UVN2 [Pnma]; r2SCAN meta-GGA; N 2p electron count per atom (filled states): 3.8; occupied N 2p band center relative to the Fermi level: -4.89 eV
SrCo2Al9 [I4_1/amd]; r2SCAN meta-GGA; Co 3d electron count per atom (filled states): 8.1; occupied Co 3d band center relative to the Fermi level: -1.94 eV; Al 3p electron count per atom (filled states): 2.3; occupied Al 3p band center relative to the Fermi level: -4.13 eV
Ni5SbP [P4/mmm]; r2SCAN meta-GGA; P 3p electron count per atom (filled states): 3.9; occupied P 3p band center relative to the Fermi level: -5.88 eV
LiPtCd2 [Fm-3m]; r2SCAN meta-GGA; Pt 5d electron count per atom (filled states): 9.4; occupied Pt 5d band center relative to the Fermi level: -2.94 eV; Cd 4d electron count per atom (filled states): 10; occupied Cd 4d band center relative to the Fermi level: -9.04 eV
PtAuBi6 [R-3]; r²SCAN+rVV10; Bi 6p electron count per atom (filled states): 3.1; occupied Bi 6p band center relative to the Fermi level: -2.92 eV
Cu2PuBr6 [P2_1/c]; r²SCAN+U+rVV10; Cu 3d electron count per atom (filled states): 9.8; centroid of the occupied Cu 3d PDOS (E_VBM = 0): -1.65 eV; Pu 6d electron count per atom (filled states): 2.3; Pu 5f electron count per atom (filled states): 5.0; centroid of the occupied Pu 5f PDOS (E_VBM = 0): -1.44 eV; Br 4p electron count per atom (filled states): 5.3
NaBaP3O6N3H3 [C2/m]; r2SCAN meta-GGA; Ba 5p electron count per atom (filled states): 5.9; centroid of the occupied Ba 5p PDOS (E_VBM = 0): -10.52 eV; P 3p electron count per atom (filled states): 1.2; centroid of the occupied P 3p PDOS (E_VBM = 0): -5.82 eV; O 2p electron count per atom (filled states): 5.1; centroid of the occupied O 2p PDOS (E_VBM = 0): -2.73 eV
K2TlCuBr4 [Cmcm]; r²SCAN+rVV10; K 3p electron count per atom (filled states): 6.0; centroid of the occupied K 3p PDOS (E_VBM = 0): -13.17 eV; Tl 6s electron count per atom (filled states): 2.0; centroid of the occupied Tl 6s PDOS (E_VBM = 0): -4.74 eV; Tl 6p electron count per atom (filled states): 0.8; Cu 3d electron count per atom (filled states): 9.9
CaLa2Sc [R-3m]; r2SCAN meta-GGA; La 5d electron count per atom (filled states): 2.6; occupied La 5d band center relative to the Fermi level: -0.91 eV; La 4f electron count per atom (filled states): 0.1; occupied La 4f band center relative to the Fermi level: -0.53 eV; Sc 3d electron count per atom (filled states): 1.6; occupied Sc 3d band center relative to the Fermi level: -0.72 eV
Hf3S4 [Cmmm]; r2SCAN meta-GGA; Hf 5d electron count per atom (filled states): 3.1; S 3p electron count per atom (filled states): 4.5; occupied S 3p band center relative to the Fermi level: -5.55 eV
Tm10S19 [P4_2/n]; r2SCAN meta-GGA; Tm 5d electron count per atom (filled states): 1.9; S 3p electron count per atom (filled states): 4.6; centroid of the occupied S 3p PDOS (E_VBM = 0): -3.22 eV
Ca2LaZn6 [P6/mmm]; r2SCAN meta-GGA; La 5d electron count per atom (filled states): 2.9; occupied La 5d band center relative to the Fermi level: -1.90 eV; La 4f electron count per atom (filled states): 0.2; occupied La 4f band center relative to the Fermi level: -1.11 eV; Zn 3d electron count per atom (filled states): 10; occupied Zn 3d band center relative to the Fermi level: -7.34 eV
Mn2WGe [I4/mmm]; r2SCAN meta-GGA; Ge 4p electron count per atom (filled states): 3.2; occupied Ge 4p band center relative to the Fermi level: -4.67 eV
RbU(PO4)2 [P-3m1]; r²SCAN+U; P 3p electron count per atom (filled states): 1.0; centroid of the occupied P 3p PDOS (E_VBM = 0): -4.79 eV; O 2p electron count per atom (filled states): 4.9; centroid of the occupied O 2p PDOS (E_VBM = 0): -2.67 eV
GdScO3 (gadolinium scandate) [Pnma]; r2SCAN meta-GGA; O 2p electron count per atom (filled states): 4.9; centroid of the occupied O 2p PDOS (E_VBM = 0): -1.62 eV
ErNiIn [P-62m]; r2SCAN meta-GGA; Er 5d electron count per atom (filled states): 2.2; occupied Er 5d band center relative to the Fermi level: -2.17 eV; Ni 3d electron count per atom (filled states): 8.9; occupied Ni 3d band center relative to the Fermi level: -1.65 eV; In 5s electron count per atom (filled states): 1.1; occupied In 5s band center relative to the Fermi level: -5.98 eV
Li2MgSi [P-43m]; r2SCAN meta-GGA; Si 3p electron count per atom (filled states): 4.4; centroid of the occupied Si 3p PDOS (E_VBM = 0): -2.25 eV
Ba2Pd4GaAs3 [P-4m2]; r2SCAN meta-GGA; Ba 5p electron count per atom (filled states): 6.0; occupied Ba 5p band center relative to the Fermi level: -13.25 eV; Pd 4d electron count per atom (filled states): 9.3; occupied Pd 4d band center relative to the Fermi level: -3.18 eV; Ga 4s electron count per atom (filled states): 1.5; occupied Ga 4s band center relative to the Fermi level: -6.11 eV
GaRhO3 [R-3]; r2SCAN meta-GGA; Ga 4s electron count per atom (filled states): 0.5; centroid of the occupied Ga 4s PDOS (E_VBM = 0): -7.05 eV; Ga 4p electron count per atom (filled states): 0.7; centroid of the occupied Ga 4p PDOS (E_VBM = 0): -5.45 eV; Rh 4d electron count per atom (filled states): 7.3; centroid of the occupied Rh 4d PDOS (E_VBM = 0): -2.15 eV
Ba3InB9O18 [P63/m]; r2SCAN meta-GGA; Ba 5p electron count per atom (filled states): 5.9; centroid of the occupied Ba 5p PDOS (E_VBM = 0): -9.97 eV; In 5s electron count per atom (filled states): 0.5; centroid of the occupied In 5s PDOS (E_VBM = 0): -5.15 eV; In 5p electron count per atom (filled states): 0.8; centroid of the occupied In 5p PDOS (E_VBM = 0): -3.66 eV
Mg5PtIn [P4/mmm]; r2SCAN meta-GGA; Pt 5d electron count per atom (filled states): 9.5; occupied Pt 5d band center relative to the Fermi level: -3.40 eV; In 5s electron count per atom (filled states): 1.7; occupied In 5s band center relative to the Fermi level: -5.59 eV; In 5p electron count per atom (filled states): 3.8; occupied In 5p band center relative to the Fermi level: -2.20 eV
YRh2Sn [Fm-3m]; r2SCAN meta-GGA; Sn 5p electron count per atom (filled states): 2.7; occupied Sn 5p band center relative to the Fermi level: -3.77 eV
FePd3Pt4 [C2/m]; r2SCAN meta-GGA; Fe 3d electron count per atom (filled states): 6.4; occupied Fe 3d band center relative to the Fermi level: -3.87 eV; Pd 4d electron count per atom (filled states): 9.3; occupied Pd 4d band center relative to the Fermi level: -2.80 eV; Pt 5d electron count per atom (filled states): 9.0; occupied Pt 5d band center relative to the Fermi level: -3.43 eV
FeNi2ZnN [P4/mmm]; r2SCAN meta-GGA; N 2p electron count per atom (filled states): 4.4; occupied N 2p band center relative to the Fermi level: -6.84 eV